crystal  symmetry  functional  result
Sr3SSe2  Immm  PBEsol+D3  unit cell volume 338.9 Å³; number of atoms in the cell 12
Cu5V2O10  P2_1/c  r2SCAN+U  unit cell volume 795.6 Å³; number of atoms in the cell 68
LiBa4AgC2O10  I-42m  DFT-PBEsol  unit cell volume 509.1 Å³; number of atoms in the cell 36
ScCuGa3  I4mm  DFT-r2SCAN  unit cell volume 165.3 Å³; number of atoms in the cell 10
BiGeTe3  P-31m  r2SCAN+rVV10  unit cell volume 340.4 Å³; number of formula units Z 2; volume per atom 34.04 Å³
Ag2InGaTe4  I-4  PBEsol+D3(BJ)  unit cell volume (16 atoms) 482.0 Å³
Mg2SnSiP4  I-4  DFT-r2SCAN  unit cell volume (16 atoms) 365.0 Å³
NiRuCl6  R-3  r2SCAN+U+rVV10  unit cell volume (hexagonal axes, Z = 3) 483.4 Å³
La2Ag4CdGa  R-3m  DFT (LDA)  unit cell volume (hexagonal axes) 505.7 Å³; number of atoms in the cell 24
2H-WSe2  P63/mmc  r2SCAN+rVV10  unit cell volume (6 atoms) 124.0 Å³; volume per atom 20.67 Å³
Pd2MnGa  Fm-3m  DFT-PBEsol  unit cell volume (16 atoms) 226.6 Å³
PbNiCo2O4  P2/m  DFT-PBEsol  unit cell volume (Z = 1) 86.42 Å³